Computed values

formula & space group & theory & result \\
\hline
AuY6Zn5 & Cmmm, No. 65 & DFT-r2SCAN & nearest neighbours (Y–Zn) 3.03 Å; nearest neighbours (Y–Au) 3.09 Å \\
Y2C & Fd-3m & DFT-r2SCAN & nearest neighbours (Y–C) 2.49 Å \\
In4Sc & I4/m, No. 87 & DFT-r2SCAN & nearest neighbours (In–In) 3.12 Å; nearest neighbours (Sc–In) 3.19 Å \\
Br6NaNpTl & P-31c, No. 163 & r²SCAN+rVV10 & nearest neighbours (Np–Br) 2.77 Å; nearest neighbours (Na–Br) 2.93 Å; nearest neighbours (Tl–Br) 3.24 Å \\
CrNi3Pd12 & P4/mmm, No. 123 & DFT-r2SCAN & nearest neighbours (Ni–Pd) 2.70 Å; nearest neighbours (Pd–Pd) 2.70 Å; nearest neighbours (Cr–Pd) 2.72 Å \\
MgRh3Zn4 & P4/mmm, No. 123 & DFT-r2SCAN & nearest neighbours (Rh–Zn) 2.56 Å; nearest neighbours (Mg–Zn) 2.68 Å \\
CuLa8Mn7O24 & Pm-3m, No. 221 & r²SCAN+U & nearest neighbours (Mn–O) 1.90 Å; nearest neighbours (Cu–O) 1.99 Å; nearest neighbours (La–O) 2.72 Å \\
Au8Ni4Y & I4/mmm, No. 139 & DFT-r2SCAN & nearest neighbours (Ni–Au) 2.61 Å; nearest neighbours (Y–Au) 2.97 Å \\
Ba3InPt2 & P21/c, No. 14 & DFT-r2SCAN & nearest neighbours (Pt–In) 2.74 Å; nearest neighbours (Ba–Pt) 3.07 Å \\
Cm5Tc2O12 & C2/m, No. 12 & DFT-r2SCAN & nearest neighbours (Tc–O) 1.95 Å; nearest neighbours (Cm–O) 2.33 Å \\
PbHgBr4 & C2/m & r²SCAN+rVV10 & nearest neighbours (Hg–Br) 2.79 Å; nearest neighbours (Pb–Br) 3.02 Å \\
Br6Mg2Sr & P-31m, No. 162 & r²SCAN+rVV10 & nearest neighbours (Mg–Br) 2.67 Å; nearest neighbours (Sr–Br) 3.05 Å \\